Within r²SCAN, tetragonal ZrCo₂GaAl₄ (space group I4/mmm) is found to have a modulus of rigidity of 98.4 GPa, an elastic modulus (E) of 237 GPa, a Poisson's ratio of 0.20, a ρ of 5.61 g/cm3, a bulk modulus of 133 GPa and an AU of 0.12.

Cs2SiH5F (space group I4mm) was studied in r²SCAN, where its modulus of rigidity equals 8.1 GPa, its elastic modulus (E) equals 21.0 GPa, its Poisson's ratio equals 0.30, its ρ equals 3.30 g/cm3, its bulk modulus equals 17.4 GPa and its AU equals 0.10.

Within r²SCAN, orthorhombic Mn₅Co₆Ga (space group Immm) is found to have a modulus of rigidity of 122 GPa and an elastic modulus (E) of 305 GPa.

Li7VAl7Si8 (space group F-43m) was studied in r²SCAN, where its modulus of rigidity equals 46 GPa and its elastic modulus (E) equals 113 GPa.

Within r²SCAN, orthorhombic V₃W₂Cr (space group Cmmm) is found to have a modulus of rigidity of 78.4 GPa, an elastic modulus (E) of 208 GPa, a Poisson's ratio of 0.33, a ρ of 11.4 g/cm3, a bulk modulus of 199 GPa and an AU of 0.47.

In4BiAs3 (space group P-43m) was studied in r2SCAN+rVV10, where its modulus of rigidity equals 24 GPa and its elastic modulus (E) equals 62 GPa.

Lu2CuB4O10 (space group P21/c) was studied in r²SCAN, where its modulus of rigidity equals 121 GPa, its elastic modulus (E) equals 305 GPa, its Poisson's ratio equals 0.26, its ρ equals 6.82 g/cm3, its bulk modulus equals 207 GPa and its AU equals 0.10.

Within r²SCAN, tetragonal TiPt₃Zn₂ (space group P4/mmm) is found to have a modulus of rigidity of 79.5 GPa, an elastic modulus (E) of 210 GPa, a Poisson's ratio of 0.32, a ρ of 14.5 g/cm3, a bulk modulus of 199 GPa and an AU of 0.49.